Computed values

Q: What does PBEsol+D3(BJ)-ATM give for MgSnF₆ (Fm-3m)?
A: The polycrystalline Poisson's ratio ν (Hill average) is 0.290, the longitudinal wave speed c_L in a polycrystal is 6.112 km s⁻¹, the S-wave velocity of the polycrystalline material is 3.322 km s⁻¹ and the θ_D from elastic constants is 444.2 K.

Task: estimate the r²SCAN result for Cd₂OS (P3m1).
Answer: average Cd Bader charge 1.06 e, average O Bader charge -1.20 e and average S Bader charge -0.93 e